First-principles data

According to HSE06+D3(BJ), trigonal Zr3SSe5 [P3m1, #156] (at 1 GPa) has a calculated band gap of 0.54 eV.

At the r²SCAN level, hexagonal PrZnSn [P63/mmc, #194] (remark: 4f moments left out) shows a magnetic moment of 0.00 μB/atom.

According to r2SCAN+U shifted to the HSE06 gap, trigonal CeTiSbO6 [P312, #149] has a refractive index at 589 nm (across c) of 2.02 and a refractive index at 589 nm (along c) of 1.95.

According to r²SCAN, trigonal CaSi(PO4)2 [P-3, #147] has an electron mass (in the ab plane) of 0.53 m_e and an electron mass (along c) of 0.51 m_e.

At the r²SCAN level, monoclinic Ca2MgGa3 [Cm, #8] shows a formation energy of -0.47 eV/atom.

Experiment gives BeAl2O4 (Pnma) a band gap of 9.0 eV (approximate value). According to PBEsol-1/2, orthorhombic BeAl2O4 [Pnma, #62] (based on the r2SCAN crystal structure) has a calculated band gap of 8.90 eV.

At the r²SCAN level, tetragonal Zr2Pt3CuSi4 [P-4m2, #115] shows a plasma frequency of 3.24 eV, a rms Fermi velocity of 4.63 ×10⁵ m/s, a resistivity times mean free path of 23.0 ×10⁻¹⁶ Ω m², a lowest plasma frequency of 1.94 eV, a highest plasma frequency of 3.72 eV and a resistivity times mean free path along best axis of 17.9 ×10⁻¹⁶ Ω m².

According to HSE06, interstitial oxygen in monoclinic Y2Si2O7 [P21/m, #11] has a transition level above valence band (+2/+1) of 0.32 eV, a transition level below conduction band (+2/+1) of 6.75 eV, a transition level above valence band (+1/0) of 0.97 eV, a transition level below conduction band (+1/0) of 6.10 eV, a transition level above valence band (0/-2) of 2.35 eV and a transition level below conduction band (0/-2) of 4.72 eV.

At the PBEsol level, InAl3AsSb3 [R3m] (on the lattice of InAl3PSb3) shows a lowest optical phonon at the zone centre (negative if imaginary) of 45.35 cm⁻¹.

According to HSE06, Ba5Co5O14 [C2] has a sizes of the largest moments within atomic spheres (Co) of 3.00 μB and a sizes of the largest moments within atomic spheres (O) of 0.52 μB.

According to r²SCAN, tetragonal LaMnSbO [P4/nmm, #129] (remark: without LO-TO splitting) has a highest zone-center phonon of 394 cm-1.

According to r2SCAN+rVV10, Fm-3m PrH2(110) deposited on F-43m BN(110) (remark: this method failed a lab check: work of separation) has a work of separation of 0.952 J/m².

At the r2SCAN+rVV10 level, Pt3Sn(111) on PbO(001) (litharge structure) (remark: this method failed a lab check: a work of adhesion's change between two substrates) shows a work of separation of 0.79 J/m², a work of adhesion (at most twice the metal's surface energy) of 0.79 J/m² and a contact angle of 122 degrees.

According to r2SCAN+SOC, tetragonal CsPbI2Cl [P4/mmm, #123] has a valence spin splitting of 0.00 meV, a valence spin splitting coefficient α of 0.00 eV Å, a conduction spin splitting of 0.00 meV and a conduction spin splitting coefficient α of 0.00 eV Å.

According to r²SCAN, triclinic Li4CrVTe2O12 [P1, #1] has an electron effective mass of 2.80 m_e.

At the r²SCAN level, tetragonal TaPd2Pt [I4/mmm, #139] (remark: metallic, and in good metals electrons carry most of the heat) shows a bulk over shear modulus of 2.53, a longitudinal sound speed of 4.87 km/s, a transverse sound speed of 2.48 km/s, a mean sound speed of 2.78 km/s, a Debye temperature of 333 K and a minimum lattice thermal conductivity of 0.89 W/(m K).

According to r²SCAN, monoclinic Sr2AlH7 [C2/c, #15] has an electron effective mass of 1.10 m_e.

At the HSE06 level, tetragonal AuGaTe2 [I-42d, #122] shows a volume of 29.9 Å³/atom.

According to r²SCAN, monoclinic Ca4SiN4 [P21/c, #14] has an electron Frohlich coupling of 1.39, an electron polaron binding of 88 meV, an electron polaron mass of 0.70 m_e, a hole Frohlich coupling of 3.83, a hole polaron binding of 255 meV and a mean longitudinal polar phonon of 62 meV.

At the r²SCAN level, monoclinic Na2NbO2(AsO4) [C2/c, #15] shows an electron density of states mass of 6.1 m_e, an effective density of conduction states at 300 K of 3.8e+20 per cm³, a distance to the next conduction band of 0.00 eV, a hole mass of 10 m_e, a hole density of states mass of 12 m_e and an effective density of valence states at 300 K of 1.1e+21 per cm³.

According to r²SCAN, monoclinic Rb2Zn2OS2 [C2/m, #12] has an energy above hull of 27 meV/atom, a cohesive energy of 3.22 eV/atom and a density of 4.11 g/cm³.

According to r²SCAN, hexagonal Ca3Sn [P63/m, #176] has a reflectance (450 nm) of 50 %, a reflectance (550 nm) of 54 %, a reflectance (633 nm) of 48 % and a reflectance (650 nm) of 47 %.

At the r2SCAN+D3(BJ) level, LaClAt2 [R3m] (remark: doubtful) shows an electron effective mass of 1.16 m_e.

According to r2SCAN+U, calcite-type VBO3 [R-3c, #167] (at T = 600 K) has a lattice thermal conductivity within one 100 nm grain (a) of 12 W/(m K), a lattice thermal conductivity within one 100 nm grain (b) of 12 W/(m K) and a lattice thermal conductivity within one 100 nm grain (c) of 10 W/(m K).